trigonal LaSc2Al3N6 (space group P3m1, no. 156); PET-OMAD-S (machine-learned potential); unit cell volume (Z = 1): 126.9 Å³
orthorhombic Ti6NbMo2Ni3 (space group Cmmm, no. 65); HISS; cell volume V: 353.7 Å³; number of atoms in the cell: 24; volume per atom: 14.74 Å³
cubic SrCaHfAlO6 (space group F-43m, no. 216); PET-OMat-S (machine-learned potential); cell volume V: 495.1 Å³; number of atoms in the cell: 40
A15 Nb3Pb (space group Pm-3n, no. 223); DFT-r2SCAN; unit cell volume: 153.2 Å³; number of atoms in the cell: 8; volume per atom: 19.15 Å³
orthorhombic RuBi (space group Pnma, no. 62); DFT-PBEsol; cell volume: 160.9 Å³; number of atoms in the cell: 8; volume per atom: 20.12 Å³
AgCuAl2Te4 (space group I-4); DFT-PBEsol; cell volume V: 453.9 Å³; number of formula units Z: 2
monoclinic Pb2LuTaO6 (lead lutetium tantalate) (space group C2/c, no. 15); DFT-r2SCAN; volume of the conventional unit cell: 566.4 Å³; number of formula units Z: 4
tetragonal Bi2O2Te (bismuth oxytelluride) (space group I4/mmm, no. 139); SevenNet-0 (machine-learned potential); unit cell volume: 207.6 Å³; number of formula units Z: 2
trigonal AuGaSTe (space group P3m1, no. 156); rev-vdW-DF2; unit-cell volume (8 atoms): 207.7 Å³
rhombohedral InGaS2 (space group R3m, no. 160); PBE+D3(BJ); cell volume V (hexagonal axes): 284.6 Å³; number of formula units Z: 3
formic acid (CH2O2); r2SCAN+rVV10; unit-cell volume (20 atoms): 181.0 Å³; volume per atom: 9.050 Å³
RbLiS (space group P4/nmm); r2SCAN+rVV10; cell volume V: 138.3 Å³; number of formula units Z: 2
hexagonal Gd6NiTe2 (space group P-62m, no. 189); DFT-r2SCAN; unit-cell volume (Z = 1): 247.5 Å³
Ta3NbN4Br4 (space group P3m1); DFT (LDA); cell volume V: 197.5 Å³; number of formula units Z: 1; volume per atom: 16.46 Å³
cubic Mg4Ir7Ge6 (space group Im-3m, no. 229); DFT-r2SCAN; unit cell volume (34 atoms): 530.4 Å³
CsCdInBr2Cl4 (space group C2); DFT-r2SCAN; unit-cell volume: 641.1 Å³; number of formula units Z: 2
MgGaN (space group P4/nmm); DFT-PBEsol; unit-cell volume: 74.93 Å³; number of formula units Z: 2
orthorhombic KNaMnO2 (space group Cccm, no. 66); PBE+U; cell volume (Z = 8): 654.0 Å³; volume per atom: 16.35 Å³
orthorhombic Ti3Sn (space group Pmmn, no. 59); r2SCAN+D3(BJ)+SOC; conventional cell volume (Z = 2): 139.8 Å³
tetragonal K2CaSnTe4 (space group I-42m, no. 121); r2SCAN+rVV10; conventional cell volume (16 atoms): 561.1 Å³
Co2B (space group I4/mcm); optB88-vdW; volume of the unit cell (Z = 4): 104.4 Å³
monoclinic AuIn3Sn4 (space group C2/m, no. 12); DFT-PBEsol (remark: doubtful: it relaxed to a cell whose proportions differ from the given one's by over 8%); cell volume (Z = 2): 434.6 Å³
tetragonal MoAgPt (space group I4mm, no. 107); PET-OMAD-S (machine-learned potential); cell volume: 92.87 Å³; number of atoms in the cell: 6
Cu6ZnAl3 (space group P21/m); DFT-r2SCAN; volume of the conventional unit cell (20 atoms): 249.8 Å³
α-cristobalite germanium dioxide; DFT-PBE; volume of the unit cell: 186.0 Å³; number of atoms in the cell: 12
orthorhombic Ta3Ru (space group Immm, no. 71); MS0; unit cell volume (8 atoms): 131.4 Å³; volume per atom: 16.42 Å³
monoclinic ZrGe3O8 (space group P2/m, no. 10); DFT-PBEsol; unit-cell volume: 123.0 Å³; number of atoms in the cell: 12
tetragonal Sc3AsSe (space group P4/nmm, no. 129); DFT-PBEsol; unit-cell volume: 193.6 Å³; number of formula units Z: 2
tetragonal Zr5Te4 (space group I4/m, no. 87); DFT-r2SCAN; unit cell volume (Z = 2): 457.9 Å³; volume per atom: 25.44 Å³
hexagonal close-packed zinc; rev-vdW-DF2 (remark: doubtful: it relaxed to a cell whose proportions differ from the given one's by over 8%); volume of the unit cell (2 atoms): 30.54 Å³; volume per atom: 15.27 Å³
tetragonal TaWC2 (space group P4/mmm, no. 123); DFT-r2SCAN; cell volume: 43.11 Å³; number of atoms in the cell: 4
trigonal BaGa2Si2 (space group P-3m1, no. 164); DFT-PBEsol; unit cell volume: 116.2 Å³; number of formula units Z: 1